Calculated properties

According to SevenNet-0 (machine-learned potential), Cu2CoBr4 (space group I-42m) has a unit-cell volume of 365.7 Å³ and a number of formula units Z of 2. At the r2SCAN+rVV10 level, MgIn2Te3 (space group I4/mmm) shows a unit-cell volume of 344.2 Å³ and a number of atoms in the cell of 12. According to DFT-PBEsol, Y2Cu4Al3Ga (space group Amm2) has a unit-cell volume of 338.2 Å³, a number of formula units Z of 2 and a volume per atom of 16.91 Å³. At the rigid-ion Morse (force field) level, Mg2Zn5O7 (space group R3m) shows a unit-cell volume (hexagonal axes, Z = 3) of 494.8 Å³. According to DFT-PBEsol, RhNi3Pd2 (space group P4/mmm) has a unit-cell volume of 74.72 Å³, a number of formula units Z of 1 and a volume per atom of 12.45 Å³. According to HISS, δ-TaN (space group Fm-3m) has a unit-cell volume (8 atoms) of 83.28 Å³ and a volume per atom of 10.41 Å³. According to r2SCANh, Be15In2Ge15N32 (space group P1) has a unit-cell volume of 607.4 Å³ and a number of atoms in the cell of 64. According to DFT-r2SCAN, Y3Rh2Ge (space group C2/c) has a unit-cell volume (Z = 4) of 526.3 Å³. According to DFT-PBEsol, K2CdTe2 (space group Ibam) has a unit-cell volume (Z = 4) of 746.0 Å³. At the r2SCAN+D3(BJ) level, TaMoWReSe8 (space group Pmm2) shows a unit-cell volume of 246.6 Å³, a number of formula units Z of 1 and a volume per atom of 20.55 Å³. At the r2SCAN+rVV10 level, AgGa(CO3)2 (space group R-3) shows a unit-cell volume (hexagonal axes, 30 atoms) of 314.1 Å³. According to DFT-r2SCAN, LiBa2CaH7 (space group P1) has a unit-cell volume of 177.8 Å³ and a number of atoms in the cell of 11. At the DFT-r2SCAN level, PtIn (space group P6/mmm) shows a unit-cell volume of 123.1 Å³ and a number of atoms in the cell of 6. At the vdW-DF2 level, smithsonite (zinc carbonate) (space group R-3c) shows a unit-cell volume (hexagonal axes, Z = 6) of 306.9 Å³. At the DFT-HSE06 level, Ta4NbW (space group Amm2) shows a unit-cell volume of 211.5 Å³ and a number of atoms in the cell of 12. According to DFT-PBEsol, CsRbHfI6 (space group F-43m) has a unit-cell volume of 1516 Å³ and a number of atoms in the cell of 36.